Computed values

1. C10H28N32O8 (P-1): r²SCAN with spin–orbit coupling r²SCAN bandgap including SOC 2.56 eV
2. Ca3Zn3Te2O12 garnet, missing Ca atom: HSE06 (+2/+1) CTL above the VBM 0.31 eV, (+2/+1) CTL below the CBM 3.92 eV, (−1/−2) CTL above the VBM 1.26 eV, (−1/−2) CTL below the CBM 2.97 eV
3. B1 Mg1 Pd3 (C2): r²SCAN imaginary dielectric function ε2 (interband only) at 3 eV 12, imaginary dielectric function ε2 (interband only) at 5 eV 5.4
4. Ba1 Bi2 Mg1 Zn1 (P3m1): r²SCAN+rVV10 total solar absorptance of an opaque surface 59 %, T_lum (film thickness 10 nm) 29 %, bandwidth of hyperbolic dispersion 0.00 eV, average interband dielectric loss factor ε″ over the 800–2500 nm band 3.5
5. C13H16Br2Zr (P-1): r²SCAN+rVV10 elastic modulus c45 0.2 GPa, elastic modulus c46 0.8 GPa, elastic modulus c56 -0.6 GPa
6. Ga1 Mn3 Ti2 (P6_3/mmc): r²SCAN bare Drude plasma energy 1.79 eV, lowest plasmon energy 17.74 eV, −ε1/ε2 at 633 nm 0.00, total solar absorptance of an opaque surface 42 %, T_lum (film thickness 10 nm) 20 %, average interband dielectric loss factor ε″ over the 800–2500 nm band 42
7. Cu1 Ni1 Pd1 Sn1 (Pmmm), shear strain of +3.6% between the [001] and [010] directions: HSE06 (remark: without LO-TO splitting) highest Γ-point phonon frequency 224 cm-1
8. Hf1 Ir3 Sc2 (P4/mmm): r²SCAN partial DOS of Sc 3d states at EF per eV and Sc atom 0.19, partial DOS of Hf 5d states at EF per eV and Hf atom 0.37, partial DOS of Ir 5d states at EF per eV and Ir atom 0.24
9. Fe9 Y1 Zr2 (R-3m): r²SCAN with spin–orbit coupling magnetization due to electron spin 1.21 T
10. H6 Mg1 Sr2 (P-3m1), Cu on the Mg site: HSE06 (remark: further charges may be stable) (+3/+2) CTL above the VBM 0.60 eV, (+3/+2) CTL below the CBM 3.12 eV, (+2/+1) CTL above the VBM 0.82 eV, (+2/+1) CTL below the CBM 2.90 eV, (+1/−1) CTL above the VBM 1.98 eV, (+1/−1) CTL below the CBM 1.74 eV
11. MgZr2Ru5Si2 (P4/mbm): r²SCAN partial DOS of Zr 4d states at EF per eV and Zr atom 0.47, partial DOS of Ru 4d states at EF per eV and Ru atom 0.53, partial DOS of Si 3p states at EF per eV and Si atom 0.13
12. NpPS4 (I41/acd): r²SCAN abs(m_spin) on Np (SOC) 3.61 μ_B